Computed values

DFT-r2SCAN predicts that fluorite-type AuGa$_2$ has a current spin polarization P (majority minus minority) of 0.00 %, a lowest Drude plasma frequency in any crystal direction of 7.81 eV, a maximum plasma frequency over all directions of 7.81 eV, a resistivity–mean free path product of 10.5 10⁻¹⁶ Ω m², a ρ × λ (best axis) of 10.5 10⁻¹⁶ Ω m² and a ρ × λ (worst-case axis) of 10.5 10⁻¹⁶ Ω m².